Simulation summary

Compound & Symmetry & Functional & Result \\
\hline
MnCoB2 & Pmc21 & DFT-PBEsol & conventional cell volume (8 atoms) 62.53 Å³ \\
Ir$_{3}$ScSi$_{7}$ & R-3c & DFT (r2SCAN) & conventional cell volume (hexagonal axes, Z = 6) 974.8 Å³ \\
NbScC$_{2}$ & R-3m & DFT-PBE & conventional cell volume (hexagonal axes) 141.4 Å³; number of atoms in the cell 12 \\
SnAg$_{5}$Mg$_{2}$ & P4/mmm & r2SCAN+rVV10 & conventional cell volume (8 atoms) 144.3 Å³ \\
Ba2Ni3Ir5 & R-3m & DFT (r2SCAN) & conventional cell volume (hexagonal axes, 90 atoms) 1573 Å³ \\
CoFe$_{4}$ & P-3m1 & MEAM (force field) & conventional cell volume (10 atoms) 116.3 Å³ \\
V3Mo5 & Im-3m & DFT-PBEsol & conventional cell volume (16 atoms) 230.0 Å³; volume per atom 14.37 Å³ \\
GaMo$_{4}$Te$_{4}$Se$_{4}$ & F-43m & PET-OMat-S (machine-learned potential) & conventional cell volume 1235 Å³; number of atoms in the cell 52 \\
Sn$_{8}$Ru$_{3}$Co & P422 & DFT (r2SCAN) & conventional cell volume 230.7 Å³; number of atoms in the cell 12 \\
Al$_{2}$Ga$_{4}$PAs$_{5}$ & R3 & PET-OMat-S (machine-learned potential) & conventional cell volume (hexagonal axes, Z = 3) 835.5 Å³ \\
ordered Sn$_{0.5}$Si$_{0.5}$O$_{2}$ & I4$_{1}$/amd & DFT-PBE & conventional cell volume (24 atoms) 263.9 Å³ \\
IrCr$_{2}$ & C2/m & DFT-PBEsol & conventional cell volume 146.0 Å³; number of formula units Z 4 \\
SrCuAsF & P4/nmm & vdW-DF2 & conventional cell volume (Z = 2) 159.8 Å³ \\
Th$_{2}$AlON$_{3}$ & I4mm & DFT (r2SCAN) & conventional cell volume (Z = 2) 183.7 Å³ \\
SnSi$_{2}$O$_{6}$ & C2 & DFT-PBE & conventional cell volume 268.0 Å³; number of atoms in the cell 18 \\
SrBaGe$_{2}$O$_{6}$ & P4/mmm & DFT-PBEsol & conventional cell volume 115.3 Å³; number of formula units Z 1 \\
sodium iodide (NaI) & Fm-3m & rev-vdW-DF2 & conventional cell volume 268.6 Å³; number of formula units Z 4 \\
Pt$_{2}$Ba & Fd-3m & DFT-PBE & conventional cell volume (24 atoms) 519.6 Å³; volume per atom 21.65 Å³ \\
Sn3As2Se5S & P1 & PET-OMat-S (machine-learned potential) & conventional cell volume 313.9 Å³; number of formula units Z 1 \\
Al$_{2}$LuScO$_{6}$ & I-42m & SevenNet-l3i5+D3(BJ) (machine-learned potential) & conventional cell volume 191.1 Å³; number of formula units Z 2 \\
YNBr & C2/m & r2SCAN+rVV10 & conventional cell volume (12 atoms) 254.9 Å³ \\
copper antimony ditelluride (CuSbTe$_{2}$) & Pnma & r2SCAN+rVV10 & conventional cell volume (16 atoms) 457.4 Å³; volume per atom 28.59 Å³ \\
NiCrB$_{8}$ & C2/m & DFT (LDA) & conventional cell volume 145.8 Å³; number of atoms in the cell 20; volume per atom 7.291 Å³ \\
BiZnSrNa & F-43m & DFT (r2SCAN) & conventional cell volume 475.2 Å³; number of formula units Z 4 \\
ScInN$_{2}$ & R3m & DFT-PBEsol & conventional cell volume (hexagonal axes) 178.0 Å³; number of formula units Z 3; volume per atom 14.83 Å³ \\
ZnIn2Se4 & I-4 & DFT (r2SCAN) & conventional cell volume 384.5 Å³; number of formula units Z 2 \\
PaPr$_{2}$Rb$_{2}$Se$_{6}$ & C2/m & r2SCAN+rVV10 & conventional cell volume 768.7 Å³; number of formula units Z 2 \\
Cs$_{2}$GeCS & P-6m2 & DFT-PBEsol & conventional cell volume 131.4 Å³; number of atoms in the cell 5; volume per atom 26.29 Å³ \\
Al$_{5}$Sr & F-43m & PET-OMAD-S (machine-learned potential) & conventional cell volume (24 atoms) 488.3 Å³ \\
alpha-iron & - & DFT-PBE & conventional cell volume (2 atoms) 22.91 Å³ \\
Zn$_{2}$MgY$_{2}$ & Cmmm & DFT (r2SCAN) & conventional cell volume 232.3 Å³; number of atoms in the cell 10 \\
Th2CH3 & R-3m & DFT (r2SCAN) & conventional cell volume (hexagonal axes, Z = 3) 232.6 Å³ \\